Computed values

[DFT (r2SCAN)] Fe₃Ga₂Mn (Cmmm, no. 65): mean energy for a set of vacant lattice sites = 1.42 eV
[DFT (r2SCAN)] Fe₂Ga₃Mn (P4/mmm, no. 123): mean energy for a set of vacant lattice sites = 0.86 eV
[DFT (r2SCAN)] Co5Ni4 (I4/mmm): mean energy for a set of vacant lattice sites = 1.68 eV
[DFT (r2SCAN)] Fe₂HoSi₂ (I4/mmm, no. 139): mean energy for a set of vacant lattice sites = 2.28 eV